Formula; Symmetry; Case; Method; Result
rhombohedral MgNi4O8(10-14) surface; R-3m; terminated by a half layer of Ni over 2 O; r2SCAN+U; "filled surface states above valence top 0.83 eV; tensile surface stress averaged over directions -0.3 N/m"
C22H22Cl2S2; P-1; -; r2SCAN+rVV10; "energy above hull 108 meV/atom; cohesive energy 4.87 eV/atom; density 1.53 g/cm³"
orthorhombic In2O5Sn; Pnma; zinc at an interstitial site; the study of a defect (r2SCAN, against HSE06's band edges); "defect's formation energy in mid-gap, under the growth that favours it -1.28 eV; interstitial's formation energy in mid-gap, from its element -1.75 eV"
rhombohedral Ga4Ni3Sr3; R3m; -; r2SCAN; "absorption of a small sphere in water (400 to 700 nm) 23 μm²/μm³; absorption of a small sphere in water (700 to 1350 nm) 5.4 μm²/μm³"